DFT results

Y₂MgO₄ (C2/m, No. 12) by r2SCAN → conventional cell volume (Z = 12) 1102 Å³
La₂TcFeSi₂ (P4̄m2, No. 115) by r²SCAN+rVV10 → conventional cell volume 125.4 Å³, number of atoms in the cell 6, volume per atom 20.90 Å³
VIr2TaO8 (Cmm2) by SevenNet-0 (machine-learned potential) → volume of the conventional unit cell 269.8 Å³, number of atoms in the cell 24, volume per atom 11.24 Å³
CaZnSbH (R-3m) by PBEsol → volume of the unit cell (hexagonal axes) 486.8 Å³, number of atoms in the cell 24
KNa₂PO₄ (I4̄2m, No. 121) by PBEsol+D3(BJ) → conventional cell volume (Z = 2) 211.6 Å³, volume per atom 13.23 Å³
Cu₂HfSeS₂ (C2/m, No. 12) by r2SCAN → cell volume 457.4 Å³, number of formula units Z 4
ordered Zr₀.₅Ti₀.₅O₂ (Pmn2₁, No. 31) by rigid-ion Morse (force field) → cell volume V (12 atoms) 231.5 Å³, volume per atom 19.29 Å³
ordered Ba₀.₅Sr₀.₂₅Ca₀.₂₅ (Pmmm, No. 47) by PBEsol → unit cell volume (4 atoms) 204.5 Å³
NaSbSe₂ (C2/c, No. 15) by r²SCAN+rVV10 → unit cell volume (16 atoms) 422.7 Å³
Al4AsP3 (P3m1) by PBEsol → cell volume 168.4 Å³, number of atoms in the cell 8
Y₃Ni₄In₄ (Immm, No. 71) by PBE → unit cell volume 443.3 Å³, number of atoms in the cell 22, volume per atom 20.15 Å³
fluorite-type purple gold by revTPSS → volume of the conventional unit cell (12 atoms) 216.6 Å³, volume per atom 18.05 Å³
Ga₂BAl₃As₆ (P31m, No. 157) by GFN1-xTB (tight binding) → cell volume 247.9 Å³, number of formula units Z 1, volume per atom 20.66 Å³
SrCaCrNbO₆ (Pc, No. 7) by r2SCAN → unit cell volume 237.2 Å³, number of formula units Z 2
ThAgPO (P4/nmm, No. 129) by r2SCAN → cell volume V (8 atoms) 139.6 Å³
potassium tantalum oxide (Pm3̄m, No. 221) by r2SCAN → volume of the unit cell 63.53 Å³, number of atoms in the cell 5